Calculated properties

Task: estimate the PBEsol+DMFT result for rhombohedral Au₂NiO₄Rh in #166 (superlattice with a 2 + 2 repeat).
Answer: largest lasting moment of a d shell in the paramagnet 1.756 μB and largest instantaneous moment of a d shell 1.827 μB

Task: estimate the r2SCAN meta-GGA result for the Ta₂Se/GaN(101̄0) metal-semiconductor junction.
Answer: interface energy 0.62 J/m²

Task: estimate the r2SCAN+U result for Ba2CuMgNi2F14 in P-1.
Answer: magnetic moment 0.05 μB per atom

Task: estimate the PET-MAD-S 1.6 (machine-learned potential) result for tetragonal CaCdMgSi₂ in #119.
Answer: lowest optical phonon at the zone centre (negative if imaginary) 95.04 cm⁻¹

Task: estimate the DFT (PBEsol) result for orthorhombic CdO₂Pb in #62 (P = 8 GPa).
Answer: lowest optical phonon at the zone centre (negative if imaginary) 33.20 cm⁻¹, mean electronic relative permittivity 8.045 and long-wavelength refractive index (mean over directions) 2.836

Task: estimate the r2SCAN meta-GGA result for cubic O₂Si in #217.
Answer: rms displacement along one axis at 298 K (Si) 0.083 Å and rms displacement along one axis at 298 K (O) 0.123 Å

Q: What does HSE06 hybrid DFT give for Al vacancy in InAlSb2 in I-42d (remark: further charges may be stable)?
A: The transition level above valence band (+1/-1) is 0.40 eV, the transition level below conduction band (+1/-1) is 0.93 eV, the transition level below conduction band (-1/-2) is 0.78 eV, the transition level above valence band (-2/-3) is 0.89 eV and the transition level below conduction band (-2/-3) is 0.44 eV.

Task: estimate the r2SCAN+rVV10 result for Y6CTe5 in C2/m.
Answer: states at the Fermi level per eV per atom of its element (Y 4d) 1.00, states at the Fermi level per eV per atom of its element (C 2p) 0.045, states at the Fermi level per eV per atom of its element (Te 5s) 0.006 and states at the Fermi level per eV per atom of its element (Te 5p) 0.073

Q: What does DFT-LDA give for tetragonal AuIn₃Pd₄ in #123?
A: The density of states within about 0.4 eV of the Fermi level is 0.379 states/eV per atom.

Q: What does r2SCAN meta-GGA give for Hf2V3Ir in R-3m?
A: The states at Fermi level with spin-orbit coupling is 0.43 per eV per atom and the cohesive energy with spin-orbit coupling is 5.92 eV/atom.

Task: estimate the r2SCAN meta-GGA result for monoclinic BaMnO₂ in #15.
Answer: density 5.76 g/cm³, energy above competing phases 25 meV/atom and cohesive energy 5.14 eV/atom

Task: estimate the PBEsol + spin-orbit coupling result for orthorhombic Ca₄PtZn₃ in #25.
Answer: superconducting gap 0.018 meV, London penetration depth 62 nm, coherence length 3700 nm, Sommerfeld coefficient with phonon enhancement 19 mJ/(K² mol of formula units), states of both spins at Fermi level 0.74 per eV per atom and plasma energy 3.8 eV

Task: estimate the r2SCAN+U+rVV10 result for monoclinic Cl₆CsIMn in #5.
Answer: electron mass (along b) 3.9 m_e, electron mass (at 2° from the normal to the bc plane) 10 m_e and electron mass (at 2° from c) 50 m_e

Q: What does r2SCAN meta-GGA give for Ag3Zn5 in Cmmm?
A: The reflectance (450 nm) is 67 %, the reflectance (550 nm) is 65 %, the reflectance (633 nm) is 65 % and the reflectance (650 nm) is 66 %.

Task: estimate the r2SCAN meta-GGA result for monoclinic Al₃Cu₂Y₂ in #12.
Answer: shear modulus 50.0 GPa, Young's modulus 127 GPa, Poisson ratio 0.27, density 4.92 g/cm³, hydrostatic bulk modulus 89.2 GPa and universal anisotropy index 1.3

Task: estimate the r2SCAN meta-GGA result for tetragonal FeSn₃Sr in #107.
Answer: shear modulus 18.8 GPa, Young's modulus 50.0 GPa, Poisson ratio 0.33, density 6.42 g/cm³, hydrostatic bulk modulus 49.5 GPa and universal anisotropy index 0.15

Q: What does r2SCAN meta-GGA give for Ca3GaN in Pm-3m?
A: The volume is 22.9 Å³ per atom.

Q: What does r2SCAN meta-GGA give for triclinic Mo₂RuSe₄ in #2?
A: The volume is 21.8 Å³ per atom.

Q: What does r2SCAN meta-GGA give for cubic BeO₂ in #205?
A: The computed smallest direct gap is 4.940 eV.

Task: estimate the r2SCAN meta-GGA result for orthorhombic CuO₄Se in #62.
Answer: vibrational free energy (50 K) 72 meV/atom, vibrational free energy (100 K) 70 meV/atom, vibrational free energy (200 K) 60 meV/atom, vibrational free energy (298 K) 42 meV/atom, vibrational free energy (600 K) -46 meV/atom and vibrational free energy (1000 K) -217 meV/atom

Q: What does r2SCAN meta-GGA give for tetragonal BiGe₂Sc₅ in #140?
A: The formation energy is -0.81 eV per atom.

Task: estimate the r2SCAN with HSE06 band edges result for nitrogen on the oxygen site in monoclinic BiO₃Sr in #15 (8f position, fractional coordinates 0.18, 0.03, 0.37, with the compound's decomposition products as reservoirs) (remark: further charges may be stable).
Answer: formation energy with Fermi level at valence band top (charge -1) 5.64 eV

Q: What does SOGGA give for the rhombohedral CaP₂Zr (112̄0) surface in #160 (d_slab = 7.6 Å)?
A: The surface ionization energy is 3.76 eV.

Task: estimate the r2SCAN meta-GGA result for monazite-type O₄PY.
Answer: elastic constant (C11) 254 GPa, elastic constant (C12) 71.1 GPa, elastic constant (C13) 96.6 GPa, elastic constant (C22) 248 GPa, elastic constant (C23) 96.1 GPa and elastic constant (C33) 204 GPa

Task: estimate the rigid-ion Morse (force field) result for antifluorite Li₂O (under biaxial strain of +0.8% in the (110) plane).
Answer: energy relative to the unstrained cell 0.718 meV/atom and mean in-plane stress, positive in tension 1.728 GPa

Q: What does r2SCAN meta-GGA give for Sc3Ag2Zn in P4/mmm?
A: The colour CIELAB (L*) is 70, the colour CIELAB (a*) is 7, the colour CIELAB (b*) is 0.00 and the colour CIELAB (C*) is 7.

Q: What does HSE06 hybrid DFT give for triclinic CrDy₆S₁₄Si₂ in #1 (remark: 4f levels left out)?
A: The computed least direct gap is 1.78 eV.

Q: What does r2SCAN meta-GGA give for Sr2MnPaS6 in P21/c?
A: The nearest neighbours (Mn–S) is 2.37 Å, the nearest neighbours (Pa–S) is 2.57 Å and the nearest neighbours (Sr–S) is 3.00 Å.

Q: What does r2SCAN+rVV10 give for monoclinic Ba₂BiPSn in #11?
A: The states at the Fermi level is 0.048 per eV per atom.

Q: What does r2SCAN+D4 give for the rhombohedral Ti (101̄7) surface in #166?
A: The surface energy is 2.04 J/m².
Experimentally, Ti (P63/mmc) has a mean surface energy of 1.7 J/m².

Task: estimate the r2SCAN meta-GGA result for hexagonal Ga₃Hf₃Ni₂Rh in #189.
Answer: states at the Fermi level 0.38 per eV per atom

Q: What does r2SCAN meta-GGA give for AcGaZrO5 in C2/c?
A: The field gradient Vzz (Ga) is 3.12 ×10²¹ V/m², the field gradient's asymmetry (Ga) is 0.23, the quadrupole coupling size (Ga) is 12.9 MHz, the highest NQR line (Ga) is 6.50 MHz, the field gradient Vzz (Ac) is 59.8 ×10²¹ V/m² and the field gradient's asymmetry (Ac) is 0.23.